Computed values

r²SCAN gives hexagonal Au6 Ca1 La2 (#191) a ratio of absorption cross-section to particle volume for a small sphere suspended in water at wavelengths of 400 to 700 nm of 30 μm²/μm³ and a ratio of absorption cross-section to particle volume for a small sphere suspended in water at wavelengths of 700 to 1350 nm of 7.0 μm²/μm³.
r2SCAN+U gives monoclinic Ca1 Mo2 O10 P2 (#15) an energy above the hull (EAH) of 3 meV per atom and a density ρ of 4.19 g/cc.